PBEsol+SOC predicts that GeMnRhRu (F-43m, #216) (remark: other calculations of this phase find no net moment) has a magnetic moment of 4.01 μB/formula unit.

r2SCAN meta-GGA gives Cu2CdO2 (I41/amd) a magnetic moment of 0.00 μB per formula unit.

PBE+D3 predicts that olivine cobalt orthosilicate (remark: D3 may have made this false; in its own antiferromagnetic order) has a magnetic moment per formula unit of 0.00 μB.

r2SCAN meta-GGA gives H6LuNaRu (F-43m, #216) a net magnetic moment per formula unit of 0.00 μB.

r2SCAN meta-GGA predicts that Ni8P2Pt (Cm, #8) has a total magnetic moment of 0.00 μB per formula unit.

r2SCAN meta-GGA predicts that CaGeO8P2 (C2/c, #15) has a total spin moment of 0.00 μB per formula unit.

r2SCAN+rVV10 gives BaCl6Pb2 (P3, #143) a net magnetic moment of 0.00 μB per formula unit.

r2SCAN+rVV10 predicts that Ge7O16Si (Cmmm, #65) has a magnetic moment of 0.00 μB per formula unit.

r2SCAN+rVV10 predicts that K3BaSbTe (P-6m2) has a magnetic moment of 0.00 μB/formula unit.

GGA-PBEsol gives Ti2CrN3 (Immm) a total spin moment per formula unit of 1.82 μB.

r2SCAN+rVV10 gives Ba2FeIO3 (P4/nmm, #129) a total magnetic moment per formula unit of 0.00 μB.

r2SCAN meta-GGA gives Co3Re2Si (P63/mmc, #194) a magnetic moment of 0.00 μB/formula unit.

GGA-PBEsol gives L12 MnPd3 (Pm-3m, #221) (remark: other calculations of this phase find no net moment) a net moment of 4.48 μB per formula unit.

r2SCAN meta-GGA predicts that Li5Ir3 (Fmmm) has a net magnetic moment of 0.00 μB per formula unit.

r2SCAN+rVV10 predicts that Zn2GaSe3Br (P1) has a net magnetic moment of 0.00 μB per formula unit.

HSE06 hybrid DFT gives CrMgNi4O7 (C2/m, #12) a net magnetic moment of 0.00 μB per formula unit.

r2SCANh predicts that ilmenite-type CaPbO3 (R-3) has a net magnetic moment per formula unit of 0.00 μB.

r2SCAN+rVV10 gives Cs5SbBrCl (R3m) a total spin moment of 0.00 μB per formula unit.

GGA-PBEsol gives Eu2PtCuAl4 (Amm2) (remark: another spin order may be lower) a magnetic moment of 13.98 μB/formula unit.

r2SCAN meta-GGA predicts that Li5PbZn4 (C2, #5) has a total magnetic moment per formula unit of 0.00 μB.

r2SCAN+U+rVV10 predicts that Br4CoTl2 (P21/m, #11) has a net magnetic moment of 0.00 μB per formula unit.

GGA-PBE gives SmTl3 (Pm-3m, #221) (remark: 4f moments left out) a total magnetic moment per formula unit of 0.00 μB.

optB88-vdW gives Co4FePt (Pmm2, #25) (remark: another spin order may be lower) a total spin moment of 9.44 μB per formula unit.

r2SCAN meta-GGA gives C40 chromium disilicide a magnetic moment per formula unit of 0.00 μB.

r2SCAN+D3 gives Heusler Co2MnSi (Fm-3m) a magnetic moment per formula unit of 5.0 μB.

r2SCAN meta-GGA gives B2Fe2Gd (I4/mmm, #139) a total magnetic moment per formula unit of 4.21 μB.

r2SCAN meta-GGA predicts that chalcopyrite CdGeAs2 (I-42d) has a magnetic moment per formula unit of 0.00 μB.

DFT-LDA gives O5VW (Amm2, #38) (remark: another spin order may be lower) a magnetic moment per formula unit of 0.58 μB.

HSE06 hybrid DFT gives Mn2Pb2Yb (I4/mmm, #139) (remark: not the ground state; 4f moments left out) a total spin moment of 7.97 μB per formula unit.

r2SCAN+rVV10 predicts that As7In8P (F-43m, #216) has a total spin moment per formula unit of 0.00 μB.

r2SCAN+rVV10 gives KFe4HC13O13 (Cc, #9) a total spin moment of 0.00 μB/formula unit.

r2SCAN+U predicts that AgHgO4V (Imma, #74) has a total magnetic moment per formula unit of 0.00 μB.